Calculated properties

ruthenium ditelluride (space group #205) was studied in PBEsol, where its unit cell volume equals 259.2 Å³, its number of atoms in the cell equals 12 and its volume per atom equals 21.60 Å³.
Within SevenNet-l3i5 (machine-learned potential), NbMoCSi (space group R3m) is found to have a unit cell volume (hexagonal axes) of 163.3 Å³, a number of formula units Z of 3 and a volume per atom of 13.61 Å³.
Within PBEsol, O1 S1 Sc2 Zr6 (space group #225) is found to have a unit cell volume of 813.8 Å³ and a number of atoms in the cell of 40.
Ga1 Hg2 Se4 Tl1 (space group #23) was studied in r2SCAN, where its unit cell volume equals 470.7 Å³ and its number of formula units Z equals 2.
Cd1 Mg1 O2 (space group #160) was studied in LDA, where its unit cell volume (hexagonal axes) equals 164.5 Å³, its number of formula units Z equals 3 and its volume per atom equals 13.71 Å³.
Within r2SCAN, Ta1 W1 Zr1 (space group #74) is found to have a unit cell volume of 228.1 Å³, a number of formula units Z of 4 and a volume per atom of 19.00 Å³.
Within HSE06, Fr1 Ga1 Te2 (space group #194) is found to have a unit cell volume of 280.3 Å³ and a number of formula units Z of 2.
Within HISS+SOC, K1 Rh1 Se2 (space group #160) is found to have a unit cell volume (hexagonal axes, Z = 3) of 272.6 Å³ and a volume per atom of 22.72 Å³.
Hf1 Ru2 Sc1 (space group #71) was studied in PET-OMat-S (machine-learned potential), where its unit cell volume equals 133.7 Å³, its number of atoms in the cell equals 8 and its volume per atom equals 16.71 Å³.
La2NiN2 (space group I4/mmm) was studied in MACE-MPA-0 (machine-learned potential), where its unit cell volume equals 170.1 Å³, its number of formula units Z equals 2 and its volume per atom equals 17.01 Å³.
SrCO3 (space group Imm2) was studied in BEEF-vdW, where its unit cell volume equals 144.4 Å³, its number of atoms in the cell equals 10 and its volume per atom equals 14.44 Å³.
Within r2SCAN, As2 H1 Na1 Zn2 (space group #156) is found to have a unit cell volume (6 atoms) of 111.1 Å³.
Within rigid-ion Morse (force field), ordered Ba<sub>0.75</sub>Ca<sub>0.25</sub>O (space group #65) is found to have a unit cell volume (16 atoms) of 301.3 Å³.
Within r2SCAN, Ag2ScRuO5 (space group C2/m) is found to have a unit cell volume (72 atoms) of 918.0 Å³.
Within MACE-MPA-0 (machine-learned potential), Fe2 Mo1 (space group #194) is found to have a unit cell volume (Z = 4) of 146.7 Å³ and a volume per atom of 12.23 Å³.
Within r2SCAN+rVV10, BaPbS2 (space group Amm2) is found to have a unit cell volume of 944.6 Å³, a number of formula units Z of 8 and a volume per atom of 29.52 Å³.
Within PBEsol, ordered Hf<sub>0.5</sub>Ti<sub>0.5</sub>O<sub>2</sub> (space group #88) is found to have a unit cell volume (24 atoms) of 250.3 Å³.
Within PET-OMAD-S (machine-learned potential), lithium zirconium nitride (space group #164) is found to have a unit cell volume of 49.73 Å³, a number of atoms in the cell of 5 and a volume per atom of 9.946 Å³.
Al2 C2 Hf3 Ti1 (space group #156) was studied in PET-MAD-S 1.6 (machine-learned potential), where its unit cell volume equals 126.1 Å³ and its number of formula units Z equals 1.
Nb5SbO6 (space group I4/mmm) was studied in PBE, where its unit cell volume (24 atoms) equals 325.3 Å³.
zirconium tetrachloride (space group #13) was studied in PBE, where its unit cell volume (10 atoms) equals 358.0 Å³ and its volume per atom equals 35.80 Å³.
Ga1 In5 Se4 Te2 (space group #156) was studied in PBE+D3(BJ), where its unit cell volume (Z = 1) equals 363.1 Å³.
ordered Mg<sub>0.5</sub>Zn<sub>0.5</sub>GeO<sub>3</sub> (space group #146) was studied in PBE, where its unit cell volume (hexagonal axes, 30 atoms) equals 306.5 Å³.
Pb1 S4 Sn1 Ta2 (space group #156) was studied in r2SCAN+rVV10, where its unit cell volume (8 atoms) equals 170.1 Å³.
Within r2SCAN, Al4 Au8 La1 (space group #139) is found to have a unit cell volume of 468.5 Å³, a number of formula units Z of 2 and a volume per atom of 18.02 Å³.
V7Rh (space group Im-3m) was studied in LDA, where its unit cell volume (Z = 2) equals 200.4 Å³ and its volume per atom equals 12.53 Å³.
ZrTiSi2 (space group Pmc21) was studied in r2SCAN, where its unit cell volume (8 atoms) equals 130.5 Å³.
Within rev-vdW-DF2, S3 Se2 Te1 Zr3 (space group #156) is found to have a unit cell volume of 220.9 Å³ and a number of formula units Z of 1.
Within PBE, Ag6 Bi1 Sb1 (space group #187) is found to have a unit cell volume (Z = 1) of 179.7 Å³ and a volume per atom of 22.46 Å³.
Within HSE06, Ag1 Au1 Ba2 O4 (space group #12) is found to have a unit cell volume (16 atoms) of 285.0 Å³ and a volume per atom of 17.82 Å³.
Within r2SCAN, Ca1 Nb3 O6 (space group #71) is found to have a unit cell volume (Z = 4) of 487.6 Å³ and a volume per atom of 12.19 Å³.
Ca5PbCl12 (space group C2/m) was studied in r2SCAN+rVV10, where its unit cell volume equals 1005 Å³, its number of formula units Z equals 2 and its volume per atom equals 27.92 Å³.